{"compound": "SnPuCsCl6", "space_group": "C2", "method": "r2SCAN+rVV10", "electron DOS effective mass [m₀]": 22, "N_c at 300 K [cm^-3]": 2.6e+21, "energy separation to the next conduction band of the same spin [eV]": 0.00, "separation between E_c↑ and E_c↓ [eV]": 1.61, "valence-band density-of-states effective mass [m₀]": 23, "effective DOS N_v (T = 300 K) [cm^-3]": 2.7e+21}